| Compound | Symmetry | Method | Remark | Result |
|---|---|---|---|---|
| In5N4P | R3m, #160 | r2SCAN meta-GGA | - | volume of the conventional unit cell (hexagonal axes) 520.3 Å³; number of atoms in the cell 30 |
| Sr2Ca4TeSe5 | C2, #5 | SevenNet-l3i5+D3(BJ) (machine-learned potential) | - | unit cell volume 670.8 Å³; number of formula units Z 2 |
| CsPt2Se3 | R-3m, #166 | DFT (PBEsol) | - | unit-cell volume (hexagonal axes, Z = 6) 1012 Å³ |
| Pb5S2I6 | C2/m, #12 | B3LYP | it relaxed far from the starting structure | conventional cell volume 1124 Å³; number of formula units Z 2 |
| Ag3BrI2 | Imm2, #44 | HSE06 hybrid DFT | - | volume of the unit cell (Z = 2) 414.3 Å³; volume per atom 34.53 Å³ |
| bcc tin | Im-3m, #229 | r2SCAN meta-GGA | - | cell volume (2 atoms) 53.66 Å³ |
| NASICON-type CsHf2(PO4)3 | - | r2SCAN meta-GGA | - | unit cell volume (hexagonal axes, Z = 6) 1589 Å³; volume per atom 14.71 Å³ |
| half-Heusler NaMgP | - | WC | - | volume of the conventional unit cell 256.0 Å³; number of formula units Z 4 |